Simulation summary

Calculations on Pt4InSb3 (P6_3/mmc, no. 194) with revTPSS yield a net magnetic moment μ of 0.00 μB per atom.

Calculations on Cs2KMnF6 (I4/mmm, no. 139) with r2SCAN+U yield a net magnetic moment μ of 0.40 μB per atom.

With optB88-vdW, we obtain for TlCrBF6 (P1) a net magnetic moment μ of 0.44 μB per atom.

With DFT-r2SCAN, we obtain for RuIrO3 (P1, no. 1) a net magnetic moment μ of 0.00 μB per atom.